Simulation summary

At the r2SCAN level, the (001) facet of cobalt chromium oxide (Co2Cr3O12) in P21/c (on: cation) shows an E_ads(CO) on a metal or metalloid ion of -1.29 eV, an E_ads(H2O) on a metal or metalloid ion of -1.52 eV and an adsorption energy difference (CO minus H2O) at a metal or metalloid cation site of 0.23 eV.